Formula & Space group & Functional & Remark & Result \\
\hline
Fe-Pd-Pt compound Fe2Pd2Pt & I4/mmm & DFT (r2SCAN) & - & conventional cell volume (10 atoms) 140.5 Å³ \\
Al3InN4 & I4/mmm & DFT-PBEsol & - & volume of the unit cell 152.5 Å³; number of atoms in the cell 16 \\
carborundum & Pm & PET-MAD-S 1.6 (machine-learned potential) & - & unit cell volume 83.77 Å³; number of formula units Z 4 \\
indium gallium aluminum oxide InGaAl2O6 & Cm & SevenNet-l3i5 (machine-learned potential) & - & unit-cell volume 223.7 Å³; number of formula units Z 2; volume per atom 11.18 Å³ \\
titanium manganese hydride Ti3Mn3H & Fd-3m & DFT (r2SCAN) & - & unit-cell volume (112 atoms) 1460 Å³; volume per atom 13.04 Å³ \\
disodium peroxide & C2/m & MACE-MPA-0 (machine-learned potential) & - & volume of the conventional unit cell (8 atoms) 118.1 Å³ \\
yttrium palladium antimonide Y2PdSb2 & P6_3mc & r2SCAN+rVV10 & - & unit cell volume 252.3 Å³; number of formula units Z 2 \\
platinum cadmium oxide Pt3CdO6 & Cmmm & rSCAN & - & volume of the conventional unit cell (Z = 2) 235.9 Å³ \\
CaSiSe3 & Pm-3m & GAM & - & cell volume 120.5 Å³; number of atoms in the cell 5 \\
Na3GaSiO5 & Pna2_1 & DFT (r2SCAN) & - & unit-cell volume (40 atoms) 516.4 Å³ \\
B2 ZrCu & - & EAM (force field) & - & cell volume V (2 atoms) 32.47 Å³ \\
Mg-In-Al compound Mg5InAl2 & I4/mcm & DFT (r2SCAN) & - & unit-cell volume (32 atoms) 698.9 Å³ \\
W-Ru-Sn compound WRuSn & F-43m & r2SCAN+rVV10 & - & unit cell volume (12 atoms) 223.4 Å³ \\
potassium lanthanum titanium oxide KLaTi2O6 & Amm2 & DFT-PBEsol & - & unit cell volume (Z = 2) 236.3 Å³ \\
Ca-Pt-Zn compound Ca3PtZn3 & C2/m & DFT (r2SCAN) & - & conventional cell volume (28 atoms) 658.6 Å³ \\
Cs2NaCdBiTe & Pmc2_1 & r2SCAN+rVV10 & - & unit cell volume 450.1 Å³; number of atoms in the cell 12 \\
stannous phosphite & Cc & r2SCAN+rVV10 & - & unit-cell volume 335.0 Å³; number of formula units Z 4 \\
KCaF3 & Pm-3m & DFT (r2SCAN) & - & cell volume (Z = 1) 86.70 Å³; volume per atom 17.34 Å³ \\
Zr4N3S & P63/mmc & DFT (r2SCAN) & - & unit-cell volume 214.7 Å³; number of formula units Z 2 \\
PtPdSe2S2 & P2_1/c & DFT-PBEsol & - & volume of the unit cell (12 atoms) 249.8 Å³; volume per atom 20.81 Å³ \\
Cd5ZnS2Se4 & P3m1 & Stillinger-Weber (force field) & - & cell volume V (12 atoms) 310.0 Å³ \\
lithium lead indium selenide LiPb3InSe5 & Cm & r2SCAN+rVV10 & - & cell volume 525.0 Å³; number of atoms in the cell 20 \\
Y-Ag-Ga compound Y2AgGa3 & P6_3/mmc & DFT (r2SCAN) & - & volume of the unit cell 498.0 Å³; number of formula units Z 4 \\
lithium beryllium nitride LiBeN & P2_1/c & vdW-DF3-opt2 & - & unit cell volume (Z = 4) 100.6 Å³ \\
SnGeO4 & C2 & SevenNet-0 (machine-learned potential) & - & unit cell volume 498.4 Å³; number of atoms in the cell 24 \\
Al3As2Sb & P-3m1 & OFR2 & - & unit cell volume 118.5 Å³; number of atoms in the cell 6 \\
SmMoO3 & Pnma & DFT (r2SCAN) & - & volume of the conventional unit cell (Z = 4) 251.8 Å³ \\
Ru-Rh-Co-Al compound RuRhCoAl3 & Amm2 & DFT (r2SCAN) & - & volume of the unit cell (12 atoms) 151.5 Å³ \\
beta-germanium monotelluride & - & DFT (LDA) & - & conventional cell volume (Z = 4) 203.2 Å³ \\
GdSnI8O23Cl & P1 & r2SCAN+rVV10 & - & unit-cell volume 542.6 Å³; number of formula units Z 1 \\
Al-Co-Ru-Ni compound AlCoRuNi & Pmmm & DFT (r2SCAN) & doubtful & unit cell volume (Z = 1) 49.25 Å³ \\
Cu8Cd3RhSn4Te8Se8 & Imm2 & r2SCAN+rVV10 & - & cell volume 1684 Å³; number of atoms in the cell 64 \\